DFT results

According to PBEsol, HfMo2C2N in P3m1 has a volume of the unit cell (Z = 1) of 65.48 Å³.
At the r²SCAN level, Na3PtO4 in I4/m shows a volume of the unit cell of 212.6 Å³, a number of formula units Z of 2 and a volume per atom of 13.29 Å³.
At the r²SCAN+rVV10 level, RbSrNbSe4 in P21/m shows a volume of the unit cell (14 atoms) of 452.5 Å³ and a volume per atom of 32.32 Å³.
At the PBEsol level, stannite-type Cu$_2$MgSnSe$_4$ shows a volume of the unit cell of 377.7 Å³ and a number of formula units Z of 2.
At the HSE06 level, Sc$_6$TaSbO$_2$ in Fm$\bar{3}$m, no. 225 shows a volume of the unit cell (Z = 4) of 697.3 Å³.
At the r²SCAN+rVV10 level, CsGaS$_2$-mC16 shows a volume of the unit cell (Z = 4) of 482.7 Å³ and a volume per atom of 30.17 Å³.
At the mBEEF level, Cu$_5$Sn in C2, no. 5 shows a volume of the unit cell (12 atoms) of 156.3 Å³.
According to rigid-ion Morse (force field), ZnGeO3 in Cm has a volume of the unit cell of 215.5 Å³ and a number of formula units Z of 4.
According to PET-OMAD-S (machine-learned potential), Ta4GeC3 in P-43m has a volume of the unit cell of 127.1 Å³, a number of formula units Z of 1 and a volume per atom of 15.89 Å³.
According to r²SCAN, Ba$_3$B$_2$ in P4/mbm, no. 127 has a volume of the unit cell (10 atoms) of 308.5 Å³ and a volume per atom of 30.85 Å³.
According to r²SCAN, LuNiP in F$\bar{4}$3m, no. 216 has a volume of the unit cell of 198.5 Å³ and a number of atoms in the cell of 12.
At the r²SCAN+rVV10 level, TiPdB in P$\bar{3}$m1, no. 164 shows a volume of the unit cell of 72.19 Å³ and a number of formula units Z of 2.
According to PET-MAD-S 1.6 (machine-learned potential), A15 Mo3Al in Pm-3n has a volume of the unit cell of 121.9 Å³ and a number of formula units Z of 2.
According to PET-MAD-S 1.6 (machine-learned potential), Y2Zn6In in P-3m1 has a volume of the unit cell of 167.0 Å³ and a number of formula units Z of 1.
At the r²SCAN level, InAuPdSn in P3m1, no. 156 shows a volume of the unit cell (Z = 1) of 84.89 Å³.
According to HSE06+D3, TePI in P3m1, no. 156 has a volume of the unit cell (3 atoms) of 87.79 Å³.
According to r²SCAN, Bi$_5$Sb$_3$Te$_{12}$ in Pm, no. 6 has a volume of the unit cell (20 atoms) of 729.4 Å³.
According to r²SCAN, PdPt$_3$Al$_4$ in R3, no. 146 has a volume of the unit cell (hexagonal axes, Z = 3) of 347.3 Å³.
At the PBEsol level, HfSn$_2$GeO$_8$ in Imm2, no. 44 shows a volume of the unit cell (Z = 2) of 278.0 Å³ and a volume per atom of 11.58 Å³.
According to PBEsol, Pb$_2$CGe in Cm, no. 8 has a volume of the unit cell (Z = 4) of 401.9 Å³ and a volume per atom of 25.12 Å³.
At the PBEsol level, ZnSnN2 in R3m shows a volume of the unit cell (hexagonal axes) of 161.4 Å³ and a number of formula units Z of 3.
According to r²SCAN, Ba$_2$MgAsSb in Cmc2$_1$, no. 36 has a volume of the unit cell of 709.1 Å³, a number of formula units Z of 4 and a volume per atom of 35.45 Å³.
At the PBE+D3(BJ) level, HfSn$_3$S$_3$Se$_5$ in Pm, no. 6 shows a volume of the unit cell of 291.8 Å³ and a number of atoms in the cell of 12.
At the r²SCAN level, BaCdOS in P6$_3$mc, no. 186 shows a volume of the unit cell of 191.2 Å³, a number of formula units Z of 2 and a volume per atom of 23.90 Å³.
At the SevenNet-0 (machine-learned potential) level, CrIr$_2$ in Cmcm, no. 63 shows a volume of the unit cell (12 atoms) of 164.3 Å³ and a volume per atom of 13.69 Å³.
At the r²SCAN+rVV10 level, NaErTe$_2$ in R$\bar{3}$m, no. 166 shows a volume of the unit cell (hexagonal axes) of 366.4 Å³ and a number of atoms in the cell of 12.
According to Stillinger-Weber (force field), wurtzite CdSe in P63mc has a volume of the unit cell (4 atoms) of 110.7 Å³ and a volume per atom of 27.68 Å³.
According to rev-vdW-DF2, WBiI in P$\bar{6}$m2, no. 187 has a volume of the unit cell of 152.8 Å³ and a number of formula units Z of 2.
At the r²SCAN level, Co10Al3B8 in Immm shows a volume of the unit cell of 365.4 Å³, a number of formula units Z of 2 and a volume per atom of 8.700 Å³.
At the HSE03+SOC level, TiTa$_3$C$_2$P$_2$ in P3m1, no. 156 shows a volume of the unit cell (Z = 1) of 104.7 Å³ and a volume per atom of 13.09 Å³.
At the r²SCAN+rVV10 level, Ba$_2$PBr in R$\bar{3}$m, no. 166 shows a volume of the unit cell (hexagonal axes) of 442.0 Å³, a number of formula units Z of 3 and a volume per atom of 36.83 Å³.
At the r²SCAN+rVV10 level, CdSb2O6 in P42/mnm shows a volume of the unit cell of 219.1 Å³ and a number of atoms in the cell of 18.